DFT results

| compound | space group | theory | electron Frohlich coupling | electron polaron binding [meV] | electron polaron mass [m_e] | mean longitudinal polar phonon [meV] |
|---|---|---|---|---|---|---|
| Er2Si2O7 | C2/m | DFT-r2SCAN | 2.15 | 156 | 0.77 | 71 |